First-principles data

At the HSE06 level, the stannite Ag$_{2}$CdGeSe$_{4}$(103) surface (space group I$\bar{4}$2m) (top layer Se, then Ge, from the bulk band edges) shows a conduction band minimum below the vacuum level of 5.0 eV.